Simulation summary

* monoclinic ZrV₂Se₄ [Cm], absolute temperature 600 K: DFT-r2SCAN lattice thermal conductivity along the a axis 2.4 W m⁻¹ K⁻¹, b-axis lattice thermal conductivity 3.2 W m⁻¹ K⁻¹, c-axis lattice thermal conductivity 2.2 W m⁻¹ K⁻¹
* YGaO3 [C2/c], at 300 K: DFT-r2SCAN lattice contribution to the thermal conductivity 5.7 W m⁻¹ K⁻¹, phonon thermal conductivity of the isotopically pure crystal 5.7 W m⁻¹ K⁻¹, lattice thermal conductivity at a grain size of 100 nm 3.8 W m⁻¹ K⁻¹, phonon thermal diffusivity Dph 2.4 mm²/s, ρc_v 2.41 MJ/(m³ K), anharmonic linewidth/frequency (heat-capacity-weighted, %) 1.7
* monoclinic bismuth metasilicate [C2/c], absolute temperature 300 K: DFT-r2SCAN lattice thermal conductivity along the a axis 1.2 W m⁻¹ K⁻¹, b-axis lattice thermal conductivity 1.2 W m⁻¹ K⁻¹, c-axis lattice thermal conductivity 1.2 W m⁻¹ K⁻¹
* chalcopyrite magnesium germanium arsenide, absolute temperature 300 K: DFT-r2SCAN lattice thermal conductivity along the a axis 15 W m⁻¹ K⁻¹, b-axis lattice thermal conductivity 15 W m⁻¹ K⁻¹, c-axis lattice thermal conductivity 17 W m⁻¹ K⁻¹
* 10H-ZnS [P63mc], at 600 K: DFT-r2SCAN lattice contribution to the thermal conductivity 12 W m⁻¹ K⁻¹, phonon thermal conductivity of the isotopically pure crystal 12 W m⁻¹ K⁻¹, lattice thermal conductivity at a grain size of 100 nm 5.6 W m⁻¹ K⁻¹, phonon thermal diffusivity Dph 5.6 mm²/s, ρc_v 2.06 MJ/(m³ K), anharmonic linewidth/frequency (heat-capacity-weighted, %) 4.0
* triclinic GeV₂O₆ [P1̄], absolute temperature 600 K: r2SCAN+U lattice thermal conductivity along the a axis 10 W m⁻¹ K⁻¹, b-axis lattice thermal conductivity 4.4 W m⁻¹ K⁻¹, c-axis lattice thermal conductivity 5.2 W m⁻¹ K⁻¹
* Ba2BiMnS5 [Cmc21], at 300 K: r2SCAN+rVV10 lattice thermal conductivity along the a axis 2.0 W m⁻¹ K⁻¹, b-axis lattice thermal conductivity 0.65 W m⁻¹ K⁻¹, c-axis lattice thermal conductivity 0.72 W m⁻¹ K⁻¹
* NiTiTeO6 [P-31c], at 600 K: r2SCAN+U lattice thermal conductivity along the a axis 3.9 W m⁻¹ K⁻¹, b-axis lattice thermal conductivity 3.9 W m⁻¹ K⁻¹, c-axis lattice thermal conductivity 3.4 W m⁻¹ K⁻¹
* InGa2N3 [Cc], at 300 K: DFT-r2SCAN lattice contribution to the thermal conductivity 65 W m⁻¹ K⁻¹, phonon thermal conductivity of the isotopically pure crystal 69 W m⁻¹ K⁻¹, lattice thermal conductivity at a grain size of 100 nm 22 W m⁻¹ K⁻¹, phonon thermal diffusivity Dph 27 mm²/s, ρc_v 2.40 MJ/(m³ K), anharmonic linewidth/frequency (heat-capacity-weighted, %) 0.24
* hexagonal Cs₃W₂Cl₉ [P6₃/mmc], absolute temperature 300 K: r2SCAN+U+rVV10 lattice contribution to the thermal conductivity 0.58 W m⁻¹ K⁻¹, phonon thermal conductivity of the isotopically pure crystal 0.59 W m⁻¹ K⁻¹, lattice thermal conductivity at a grain size of 100 nm 0.49 W m⁻¹ K⁻¹, phonon thermal diffusivity Dph 0.43 mm²/s, ρc_v 1.35 MJ/(m³ K), anharmonic linewidth/frequency (heat-capacity-weighted, %) 4.7
* orthorhombic SrSnS₃ [Cmcm], absolute temperature 300 K: DFT-r2SCAN lattice contribution to the thermal conductivity 3.8 W m⁻¹ K⁻¹, phonon thermal conductivity of the isotopically pure crystal 3.8 W m⁻¹ K⁻¹, lattice thermal conductivity at a grain size of 100 nm 2.6 W m⁻¹ K⁻¹, phonon thermal diffusivity Dph 2.3 mm²/s, ρc_v 1.67 MJ/(m³ K), anharmonic linewidth/frequency (heat-capacity-weighted, %) 2.8
* trigonal CaAs₂O₆ [P3̄1m], absolute temperature 600 K: DFT-r2SCAN lattice thermal conductivity along the a axis 10 W m⁻¹ K⁻¹, b-axis lattice thermal conductivity 10 W m⁻¹ K⁻¹, c-axis lattice thermal conductivity 3.7 W m⁻¹ K⁻¹
* trigonal YH₂Br [P3̄m1], absolute temperature 300 K: r2SCAN+rVV10 lattice contribution to the thermal conductivity 9.1 W m⁻¹ K⁻¹, phonon thermal conductivity of the isotopically pure crystal 9.2 W m⁻¹ K⁻¹, lattice thermal conductivity at a grain size of 100 nm 6.2 W m⁻¹ K⁻¹, phonon thermal diffusivity Dph 5.8 mm²/s, ρc_v 1.58 MJ/(m³ K), anharmonic linewidth/frequency (heat-capacity-weighted, %) 1.3
* monoclinic Ba₂VSe₄ [P2₁/m], absolute temperature 600 K: r2SCAN+rVV10 lattice thermal conductivity along the a axis 0.51 W m⁻¹ K⁻¹, b-axis lattice thermal conductivity 0.57 W m⁻¹ K⁻¹, c-axis lattice thermal conductivity 0.61 W m⁻¹ K⁻¹
* monoclinic Ge₂SeS [P2₁/m], absolute temperature 600 K: r2SCAN+rVV10 lattice thermal conductivity along the a axis 1.5 W m⁻¹ K⁻¹, b-axis lattice thermal conductivity 4.0 W m⁻¹ K⁻¹, c-axis lattice thermal conductivity 0.65 W m⁻¹ K⁻¹
* monoclinic Nd₂HgO₄ [C2/m], absolute temperature 600 K: DFT-r2SCAN lattice thermal conductivity along the a axis 3.3 W m⁻¹ K⁻¹, b-axis lattice thermal conductivity 2.9 W m⁻¹ K⁻¹, c-axis lattice thermal conductivity 3.2 W m⁻¹ K⁻¹